Computed values

According to HSE06, barium magnesium cadmium phosphide (BaMgCdP2) in P3m1, #156 has a unit cell volume of 126.4 Å³ and a number of atoms in the cell of 5. According to OFR2, calcium iridium nickel phosphide (CaIrNiP2) in I-4m2, #119 has a unit cell volume of 149.9 Å³ and a number of formula units Z of 2. According to GGA-PBE, tin silicide (SnSi7) in P-43m, #215 has a unit cell volume of 177.1 Å³ and a number of formula units Z of 1. At the GGA-PBE level, Ni in Im-3m, #229 shows a unit cell volume (2 atoms) of 21.93 Å³. At the GGA-PBEsol level, BaHN in Cmcm shows a unit cell volume (Z = 4) of 211.4 Å³. According to MACE-MPA-0 (machine-learned potential), intermetallic CaZn in Pnma, #62 has a unit cell volume (Z = 4) of 211.8 Å³. According to HSE06+D3, rock-salt LaTe has a unit cell volume of 254.7 Å³ and a number of atoms in the cell of 8. At the r2SCAN+rVV10 level, strontium gallium arsenide (Sr3Ga2As4) in C2/c, #15 shows a unit cell volume (36 atoms) of 960.1 Å³.